DFT results

compound; symmetry; theory; magnetisation μ_0M [T]; Fermi-level spin polarization [%]
Fe2Pd8Au; Immm; DFT (r2SCAN); 0.63; -47